Simulation summary

1. tetragonal MnZr(AsO4)2 (I-4m2): r2SCAN+U rms displacement at 298 K (O, c) 0.078 Å, rms displacement at 298 K (O, perpendicular to c) 0.095 Å
2. orthorhombic BaCuF4 (Cmc2_1): r²SCAN rms displacement at 298 K (Ba, a) 0.092 Å, rms displacement at 298 K (Ba, b) 0.106 Å, rms displacement at 298 K (Ba, c) 0.105 Å, rms displacement at 298 K (Cu, a) 0.102 Å, rms displacement at 298 K (Cu, b) 0.087 Å, rms displacement at 298 K (Cu, c) 0.084 Å
3. Ca2N2F (C2/c): r²SCAN rms displacement at 298 K (Ca, a) 0.085 Å, rms displacement at 298 K (Ca, b) 0.099 Å, rms displacement at 298 K (Ca, c) 0.084 Å, rms displacement at 298 K (N, a) 0.094 Å, rms displacement at 298 K (N, b) 0.091 Å, rms displacement at 298 K (N, c) 0.088 Å
4. tetragonal SrLaCoO4 (I4mm): r2SCAN+U rms displacement at 298 K (Sr, c) 0.061 Å, rms displacement at 298 K (Sr, perpendicular to c) 0.072 Å, rms displacement at 298 K (La, c) 0.057 Å, rms displacement at 298 K (La, perpendicular to c) 0.066 Å, rms displacement at 298 K (Co, c) 0.058 Å, rms displacement at 298 K (Co, perpendicular to c) 0.049 Å
5. orthorhombic Ti2VO4 (Fdd2): r2SCAN+U rms displacement at 298 K (O, a) 0.073 Å, rms displacement at 298 K (O, b) 0.073 Å, rms displacement at 298 K (O, c) 0.067 Å
6. rhombohedral Ti2AlN (R3m): r²SCAN rms displacement at 298 K (Ti, c) 0.055 Å, rms displacement at 298 K (Ti, perpendicular to c) 0.054 Å, rms displacement at 298 K (Al, c) 0.062 Å, rms displacement at 298 K (Al, perpendicular to c) 0.086 Å, rms displacement at 298 K (N, c) 0.065 Å, rms displacement at 298 K (N, perpendicular to c) 0.057 Å
7. Zn3CoAl8O16 (P-4m2): r2SCAN+U rms displacement at 298 K (Zn, c) 0.064 Å, rms displacement at 298 K (Zn, perpendicular to c) 0.064 Å, rms displacement at 298 K (Co, c) 0.062 Å, rms displacement at 298 K (Co, perpendicular to c) 0.062 Å, rms displacement at 298 K (Al, c) 0.058 Å, rms displacement at 298 K (Al, perpendicular to c) 0.057 Å
8. CaYAsSe (R3m): r2SCAN+rVV10 rms displacement at 298 K (Se, c) 0.082 Å, rms displacement at 298 K (Se, perpendicular to c) 0.084 Å
9. tetragonal Zn5In2S8 (I-4m2): r²SCAN rms displacement at 298 K (Zn, c) 0.113 Å, rms displacement at 298 K (Zn, perpendicular to c) 0.111 Å, rms displacement at 298 K (In, c) 0.099 Å, rms displacement at 298 K (In, perpendicular to c) 0.105 Å, rms displacement at 298 K (S, c) 0.103 Å, rms displacement at 298 K (S, perpendicular to c) 0.100 Å
10. Zn(OH)F (Pnma): r²SCAN rms displacement at 298 K (Zn, a) 0.085 Å, rms displacement at 298 K (Zn, b) 0.083 Å, rms displacement at 298 K (Zn, c) 0.105 Å, rms displacement at 298 K (O, a) 0.094 Å, rms displacement at 298 K (O, b) 0.092 Å, rms displacement at 298 K (O, c) 0.094 Å
11. ScCrS3 (R-3): r²SCAN rms displacement at 298 K (Sc, c) 0.082 Å, rms displacement at 298 K (Sc, perpendicular to c) 0.081 Å, rms displacement at 298 K (Cr, c) 0.073 Å, rms displacement at 298 K (Cr, perpendicular to c) 0.072 Å, rms displacement at 298 K (S, c) 0.085 Å, rms displacement at 298 K (S, perpendicular to c) 0.081 Å
12. BaEr2NiO5 (Immm): r2SCAN+U rms displacement at 298 K (Ba, a) 0.102 Å, rms displacement at 298 K (Ba, b) 0.076 Å, rms displacement at 298 K (Ba, c) 0.084 Å, rms displacement at 298 K (Er, a) 0.065 Å, rms displacement at 298 K (Er, b) 0.061 Å, rms displacement at 298 K (Er, c) 0.056 Å
13. monoclinic Ba2CuAsO (P2_1/m): r2SCAN+rVV10 rms displacement at 298 K (Ba, a) 0.097 Å, rms displacement at 298 K (Ba, b) 0.099 Å, rms displacement at 298 K (Ba, c) 0.098 Å, rms displacement at 298 K (Cu, a) 0.101 Å, rms displacement at 298 K (Cu, b) 0.098 Å, rms displacement at 298 K (Cu, c) 0.104 Å
14. orthorhombic Rb3AsSe4 (Pnma): r2SCAN+rVV10 rms displacement at 298 K (Rb, a) 0.177 Å, rms displacement at 298 K (Rb, b) 0.187 Å, rms displacement at 298 K (Rb, c) 0.172 Å, rms displacement at 298 K (As, a) 0.129 Å, rms displacement at 298 K (As, b) 0.131 Å, rms displacement at 298 K (As, c) 0.127 Å
15. orthorhombic Sr2ZnScO5 (Cmc2_1): r²SCAN rms displacement at 298 K (Sr, a) 0.073 Å, rms displacement at 298 K (Sr, b) 0.080 Å, rms displacement at 298 K (Sr, c) 0.093 Å, rms displacement at 298 K (Zn, a) 0.079 Å, rms displacement at 298 K (Zn, b) 0.093 Å, rms displacement at 298 K (Zn, c) 0.096 Å
16. La2Si3O9 (P63/m): r²SCAN rms displacement at 298 K (La, c) 0.085 Å, rms displacement at 298 K (La, perpendicular to c) 0.091 Å, rms displacement at 298 K (Si, c) 0.078 Å, rms displacement at 298 K (Si, perpendicular to c) 0.076 Å, rms displacement at 298 K (O, c) 0.112 Å, rms displacement at 298 K (O, perpendicular to c) 0.100 Å
17. ZnTi(BO3)2 (P21/c): r²SCAN rms displacement at 298 K (B, a) 0.067 Å, rms displacement at 298 K (B, b) 0.075 Å, rms displacement at 298 K (B, c) 0.067 Å, rms displacement at 298 K (O, a) 0.072 Å, rms displacement at 298 K (O, b) 0.082 Å, rms displacement at 298 K (O, c) 0.072 Å
18. BaHo2CuO5 (Pnma): r²SCAN rms displacement at 298 K (Ba, a) 0.078 Å, rms displacement at 298 K (Ba, b) 0.079 Å, rms displacement at 298 K (Ba, c) 0.091 Å, rms displacement at 298 K (Ho, a) 0.059 Å, rms displacement at 298 K (Ho, b) 0.061 Å, rms displacement at 298 K (Ho, c) 0.061 Å
19. tetragonal CsYSe4 (P4/nbm): r2SCAN+rVV10 rms displacement at 298 K (Cs, c) 0.129 Å, rms displacement at 298 K (Cs, perpendicular to c) 0.162 Å, rms displacement at 298 K (Y, c) 0.122 Å, rms displacement at 298 K (Y, perpendicular to c) 0.092 Å, rms displacement at 298 K (Se, c) 0.125 Å, rms displacement at 298 K (Se, perpendicular to c) 0.105 Å
20. orthorhombic K3Zn(NO3)Cl4 (Pnma): r²SCAN rms displacement at 298 K (O, a) 0.162 Å, rms displacement at 298 K (O, b) 0.174 Å, rms displacement at 298 K (O, c) 0.201 Å
21. CaGaF5 (C2/c): r²SCAN rms displacement at 298 K (F, a) 0.142 Å, rms displacement at 298 K (F, b) 0.134 Å, rms displacement at 298 K (F, c) 0.141 Å
22. orthorhombic BaVO3Cl (Pnma): r²SCAN rms displacement at 298 K (Ba, a) 0.101 Å, rms displacement at 298 K (Ba, b) 0.110 Å, rms displacement at 298 K (Ba, c) 0.103 Å, rms displacement at 298 K (V, a) 0.089 Å, rms displacement at 298 K (V, b) 0.069 Å, rms displacement at 298 K (V, c) 0.090 Å
23. Bi5Fe2O12 (C2/m): r2SCAN+U rms displacement at 298 K (Bi, a) 0.087 Å, rms displacement at 298 K (Bi, b) 0.084 Å, rms displacement at 298 K (Bi, c) 0.077 Å, rms displacement at 298 K (Fe, a) 0.072 Å, rms displacement at 298 K (Fe, b) 0.072 Å, rms displacement at 298 K (Fe, c) 0.083 Å
24. monoclinic BaAgScSe3 (P2_1/m): r2SCAN+rVV10 rms displacement at 298 K (Sc, a) 0.098 Å, rms displacement at 298 K (Sc, b) 0.094 Å, rms displacement at 298 K (Sc, c) 0.098 Å, rms displacement at 298 K (Se, a) 0.105 Å, rms displacement at 298 K (Se, b) 0.093 Å, rms displacement at 298 K (Se, c) 0.096 Å
25. orthorhombic Bi3CoO7 (Ama2): r2SCAN+U rms displacement at 298 K (Bi, a) 0.074 Å, rms displacement at 298 K (Bi, b) 0.078 Å, rms displacement at 298 K (Bi, c) 0.073 Å, rms displacement at 298 K (Co, a) 0.065 Å, rms displacement at 298 K (Co, b) 0.061 Å, rms displacement at 298 K (Co, c) 0.065 Å
26. tetragonal NiFeTeO6 (P4_2nm): r2SCAN+U rms displacement at 298 K (O, c) 0.068 Å, rms displacement at 298 K (O, perpendicular to c) 0.080 Å
27. tetragonal AgZn2AlS4 (I-42m): r²SCAN rms displacement at 298 K (S, c) 0.099 Å, rms displacement at 298 K (S, perpendicular to c) 0.096 Å
28. β-cuprous aluminum chloride: r2SCAN+rVV10 rms displacement at 298 K (Cu, a) 0.191 Å, rms displacement at 298 K (Cu, b) 0.197 Å, rms displacement at 298 K (Cu, c) 0.177 Å, rms displacement at 298 K (Al, a) 0.138 Å, rms displacement at 298 K (Al, b) 0.149 Å, rms displacement at 298 K (Al, c) 0.132 Å
29. monoclinic BaAl2P2 (P2_1/c): r²SCAN rms displacement at 298 K (P, a) 0.091 Å, rms displacement at 298 K (P, b) 0.095 Å, rms displacement at 298 K (P, c) 0.092 Å
30. Ag4MnGe2S7 (Cc): r²SCAN rms displacement at 298 K (Ag, a) 0.180 Å, rms displacement at 298 K (Ag, b) 0.211 Å, rms displacement at 298 K (Ag, c) 0.182 Å, rms displacement at 298 K (Mn, a) 0.134 Å, rms displacement at 298 K (Mn, b) 0.134 Å, rms displacement at 298 K (Mn, c) 0.140 Å
31. taaffeite (Mg3BeAl8O16): r²SCAN rms displacement at 298 K (Mg, c) 0.064 Å, rms displacement at 298 K (Mg, perpendicular to c) 0.063 Å, rms displacement at 298 K (Be, c) 0.060 Å, rms displacement at 298 K (Be, perpendicular to c) 0.071 Å, rms displacement at 298 K (Al, c) 0.057 Å, rms displacement at 298 K (Al, perpendicular to c) 0.056 Å
32. tetragonal PrIr2Ge2 (P4/nmm): r²SCAN rms displacement at 298 K (Pr, c) 0.077 Å, rms displacement at 298 K (Pr, perpendicular to c) 0.081 Å, rms displacement at 298 K (Ir, c) 0.070 Å, rms displacement at 298 K (Ir, perpendicular to c) 0.073 Å, rms displacement at 298 K (Ge, c) 0.077 Å, rms displacement at 298 K (Ge, perpendicular to c) 0.075 Å